Calculated properties

* Fe$_{4}$RhPd$_{5}$ (C2/m, no. 12): r2SCAN meta-GGA shortest Fe–Pd bond length 2.60 angstrom, shortest Fe–Rh bond length 2.65 angstrom
* MgAg$_{4}$Zn$_{3}$ (P4/mmm, no. 123): r2SCAN meta-GGA B$_{0}$ 96 GPa
* Lu$_{2}$Sc$_{2}$O$_{4}$(OH)$_{2}$Se (R3m, no. 160): vdW-DF-cx average volume per atom 12.3 Å³/atom
* MnInCrS4 (Imma): r2SCAN meta-GGA Mn RMS displacement per axis at 298 K 0.095 angstrom, In RMS displacement per axis at 298 K 0.096 angstrom, Cr RMS displacement per axis at 298 K 0.080 angstrom, S RMS displacement per axis at 298 K 0.088 angstrom
* BaAcTcN4 (P21/m): r2SCAN shifted to the HSE06 gap n$_{b}$(589 nm) 2.52, refractive index n for 589 nm light polarised normal to (001) 2.53, real part of the refractive index for E ∥ a at 589 nm 2.64
* Ba$_{3}$ThSe$_{5}$S$_{2}$ (Imm2, no. 44), arsenic incorporated on the sulfur sublattice: r2SCAN+rVV10 with HSE06 band edges (+1/0) thermodynamic transition level above the valence band edge 1.04 eV, (+1/0) thermodynamic transition level below the conduction band edge 1.45 eV, (0/-1) thermodynamic transition level above the valence band edge 1.16 eV, (0/-1) thermodynamic transition level below the conduction band edge 1.32 eV
* NbV$_{4}$Ga$_{3}$ (P4/mmm, no. 123): r2SCAN meta-GGA calculated bandgap 0.00 eV
* (NH4)2FeF5·H2O (Pbcn): r2SCAN+U+rVV10 oxygen 2p occupation number per atom 5.1, occupied O 2p band center relative to the valence band maximum -3.14 eV, fluorine 2p occupation number per atom 5.7, occupied F 2p band center relative to the valence band maximum -2.01 eV
* GeSiO$_{4}$ (Fdd2, no. 43), -1.5% uniaxial strain along [001]: r2SCAN meta-GGA longest Si–X distance (X = first-shell neighbor) 1.625 angstrom, mean transverse strain ε$_{trans}$ 0.633 %
* olivine-type Mg$_{2}$GeSe$_{4}$, antisite selenium on the germanium sublattice, in the growth that favours it most: r2SCAN with HSE06 band edges (remark: further charges may be stable) E$_{form}$ (E$_{F}$ at midgap) 1.75 eV
* EuY2Si3O10 (P-1): r2SCAN meta-GGA local magnetic moment on Eu 6.75 μ_B
* cubic ErSb(100)/hexagonal BeO(10-10) junction: r2SCAN+rVV10 (remark: this method failed a lab check: work of separation) ideal work of separation 1.27 J/m^2
* tetragonal Cu$_{3}$AsS$_{4}$: r2SCAN + spin-orbit coupling (remark: The undoped crystal's own electrons and holes change the coefficient by 10 μV/K or more up to 10²⁰ per cm³ at 300 K, up to 10²⁰ at 600 K and up to 10²¹ at 900 K, and the second set's often at heavier doping and lower temperature too. Those values hang on the overlap, and on giving electrons and holes the same relaxation time. r2SCAN can close a real gap. HSE06 gives these bands a gap of 0.72 eV) intrinsic Seebeck coefficient at 300 K with DOS scattering -79 μV K⁻¹, intrinsic Seebeck coefficient at 600 K with DOS scattering -56 μV K⁻¹, intrinsic Seebeck coefficient at 900 K with DOS scattering -36 μV K⁻¹
* TiPt (Pnma, no. 62): r2SCAN meta-GGA product of resistivity and electron mean free path along the least favourable axis 32.7 ×10⁻¹⁶ Ω m²
* YAu$_{4}$P$_{2}$F (Pmmn, no. 59): r2SCAN+rVV10 density 9.49 g/cm3, formation energy ΔE$_{cp}$ relative to the most competing phases 239 meV per atom, cohesive energy E$_{c}$ 4.32 eV/atom, density of states at the Fermi level 0.08 per eV per atom
* Ca2Rh3Si5 (C2/c), (31-1) surface: r2SCAN meta-GGA surface formation energy 1.37 J/m^2